{"compound": "tetragonal Ti3Rh2", "space_group": "P4/mmm", "method": "r2SCAN meta-GGA", "computed band gap [eV]": 0.00}
{"compound": "triclinic C7H7NO5U", "space_group": "P-1", "method": "r²SCAN+rVV10", "computed band gap [eV]": 2.31}
{"compound": "trigonal SrMg2Bi2", "space_group": "P-3m1", "method": "HSE06 hybrid DFT", "computed band gap [eV]": 1.13}
{"compound": "hexagonal LiBa2CuAs2", "space_group": "P-6m2", "system": "at the lattice parameters of LiBa2CuP2", "method": "DFT (PBEsol)", "remark": "doubtful: the gap is so narrow that the bands may be crossed or inverted", "computed band gap [eV]": 0.10}
{"compound": "cubic Fr2LiCeBr6", "space_group": "Fm-3m", "method": "HSE06 hybrid DFT", "computed band gap [eV]": 4.80}
{"compound": "trigonal LiRaRhF6", "space_group": "P312", "method": "r2SCAN meta-GGA", "computed band gap [eV]": 2.69}
{"compound": "orthorhombic Al2STe2", "space_group": "Imm2", "method": "evGW@r²SCAN", "computed band gap [eV]": 3.79}
{"compound": "In2GaTiBr6", "space_group": "P-1", "method": "HSE06 hybrid DFT", "computed band gap [eV]": 2.07}
{"compound": "triclinic Li2Fe2O(PO4)2F", "space_group": "P1", "method": "HSE06 hybrid DFT", "computed band gap [eV]": 1.80}
{"compound": "orthorhombic Ba2Ti2O5", "space_group": "Pmmm", "method": "mBEEF", "computed band gap [eV]": 0.00}
{"compound": "ZrRuIn", "system": "(010) film, about 12 Å thick ({001} on the underlying tetragonal axes), with Ga for the outermost In", "method": "HSE12s", "computed band gap [eV]": 0.00}
{"compound": "triclinic Sr2Sc2(B2O5)(BO3)2", "space_group": "P-1", "method": "r²SCAN0", "computed band gap [eV]": 7.66}
{"compound": "hexagonal CsTaW8Se6S12", "space_group": "P63/mmc", "method": "HSE06 hybrid DFT", "computed band gap [eV]": 2.11}
{"compound": "CsBiN", "space_group": "C2/m", "system": "-1% biaxial strain in the (010) plane", "method": "HSE06 hybrid DFT", "remark": "doubtful: it relaxed to a cell whose proportions differ from the given one's by over 8%", "computed band gap [eV]": 0.00}
{"compound": "trigonal cadmium telluride", "space_group": "P-3m1", "experimental value": "CdTe (F-43m): band gap 1.4 eV (298 K, direct)", "method": "HSE06 with spin-orbit coupling", "computed band gap [eV]": 1.29}
{"compound": "trigonal Ag2Cu7 (11-20) surface", "space_group": "P-31m", "system": "4.6 Å thick layer", "method": "HSE06 hybrid DFT", "computed band gap [eV]": 0.00}
{"compound": "hexagonal ScAgSn", "space_group": "P63mc", "method": "r2SCAN meta-GGA", "computed band gap [eV]": 0.00}
{"compound": "In2Ga3P5", "space_group": "I-4m2", "system": "(100) surface, 7.9 Å film", "experimental value": "Ga0.6In0.4P (alloy, F-43m): band gap 1.85 eV (approximate; 30-35 nm film made by In ion implantation of GaP(111) and annealing)", "method": "r2SCAN meta-GGA", "computed band gap [eV]": 1.41}
{"compound": "Tl2Ra2Cu2HgO8", "space_group": "I4mm", "method": "HSE06 hybrid DFT", "computed band gap [eV]": 1.28}
{"compound": "hexagonal RbLiSe", "space_group": "P-6m2", "method": "revPBE0", "computed band gap [eV]": 3.89}
{"compound": "Sn3SSeTe", "space_group": "C2/m", "system": "C2 order with 57% unlike pairs", "method": "optB88-vdW", "computed band gap [eV]": 0.00}
{"compound": "orthorhombic CaNi2P4 (100) surface", "space_group": "Fddd", "system": "6.4 Å thick layer", "method": "HSE06 hybrid DFT", "computed band gap [eV]": 0.00}
{"compound": "CaTi2O5", "space_group": "Pmmn", "method": "HSE06 hybrid DFT", "computed band gap [eV]": 4.83}
{"compound": "triclinic CeInSiS4", "space_group": "P-1", "method": "HSE06 hybrid DFT", "computed band gap [eV]": 2.72}